Calculated properties

- CsCdScTe3 (Cmcm): r2SCAN meta-GGA volume of the unit cell 870.5 Å³, number of atoms in the cell 24, volume per atom 36.27 Å³
- K2SrCd2O4 (C2/m): HSE06 hybrid DFT volume of the unit cell 340.0 Å³, number of formula units Z 2
- Be2GeSiAs4 (I-4): r2SCAN meta-GGA volume of the unit cell 309.6 Å³, number of formula units Z 2
- Sc2S3 (C2/c): PET-OMAD-S (machine-learned potential) volume of the unit cell (Z = 4) 408.8 Å³, volume per atom 20.44 Å³
- CdHgSe2 (R3m): PBE+D3(BJ) volume of the unit cell (hexagonal axes) 347.9 Å³, number of atoms in the cell 12, volume per atom 28.99 Å³
- hexagonal lithium antimonide: DFT (PBEsol) volume of the unit cell 154.2 Å³, number of atoms in the cell 8
- Ca7Ag4Si4 (Immm): r2SCAN meta-GGA volume of the unit cell 737.1 Å³, number of formula units Z 2
- SrCd2C3N6 (C2/m): DFT-LDA volume of the unit cell 323.3 Å³, number of formula units Z 2, volume per atom 13.47 Å³
- MoSi2-type TaNi2: DFT (PBE) volume of the unit cell 79.58 Å³, number of atoms in the cell 6, volume per atom 13.26 Å³
- Ru3NiSi8 (Pmmm): DFT (PBE) volume of the unit cell (12 atoms) 175.7 Å³
- Y2BeO4 (Pnma): r2SCAN+rVV10 volume of the unit cell (28 atoms) 360.1 Å³, volume per atom 12.86 Å³
- LaZrNi2Ge2 (P-3m1): optPBE-vdW volume of the unit cell (Z = 1) 112.5 Å³
- CuPt2ScO6 (P2): r2SCAN meta-GGA volume of the unit cell 223.8 Å³, number of formula units Z 2
- calcium pyrovanadate (P21/c): r2SCAN meta-GGA volume of the unit cell (Z = 4) 634.5 Å³
- LiLuPtSn (F-43m): r2SCAN+rVV10 volume of the unit cell (16 atoms) 285.1 Å³
- Ti4CdSiC2 (P-6m2): DFT-LDA volume of the unit cell 105.6 Å³, number of atoms in the cell 8
- Lu2AgCuSe4 (P2/m): r2SCAN meta-GGA volume of the unit cell 365.0 Å³, number of atoms in the cell 16, volume per atom 22.81 Å³
- Ca2NI (P63/mmc): r2SCAN meta-GGA volume of the unit cell (Z = 2) 182.0 Å³
- Au5SnSb2 (P21/m): r2SCAN meta-GGA volume of the unit cell (16 atoms) 357.6 Å³
- MoCo5 (P-62m): MACE-MPA-0 (machine-learned potential) volume of the unit cell (6 atoms) 68.61 Å³, volume per atom 11.44 Å³
- In4P2BiSb (P-4m2): AM05 volume of the unit cell (Z = 1) 245.7 Å³, volume per atom 30.71 Å³
- KCuTe (P-6m2): r2SCAN+rVV10 volume of the unit cell 84.39 Å³, number of atoms in the cell 3
- HfTiAu2Cu2In2 (I-4): DFT (PBEsol) volume of the unit cell (32 atoms) 550.2 Å³
- MgV3O9 (C2/c): r2SCAN meta-GGA volume of the unit cell (52 atoms) 827.3 Å³
- KRh2SbTe3 (Pm): r2SCAN meta-GGA volume of the unit cell (7 atoms) 217.3 Å³
- Cs2CrO2 (Cmcm): r2SCAN meta-GGA volume of the unit cell (Z = 4) 486.0 Å³, volume per atom 24.30 Å³
- NbP (P-6m2): PET-OMat-S (machine-learned potential) volume of the unit cell 32.42 Å³, number of atoms in the cell 2
- RbGaGe4Se10 (Pc): r2SCAN+rVV10 volume of the unit cell 985.3 Å³, number of atoms in the cell 32
- Cu6PbWS8 (F-43m): PET-OMAD-S (machine-learned potential) volume of the unit cell 1256 Å³, number of formula units Z 4
- MgO (P3m1): HSE06 hybrid DFT volume of the unit cell 118.7 Å³, number of atoms in the cell 10
- Ca2SnGeCl8 (P-1): rVV10 volume of the unit cell 332.3 Å³, number of formula units Z 1
- HfTaPd10 (C2/m): HSE06 hybrid DFT volume of the unit cell (24 atoms) 368.7 Å³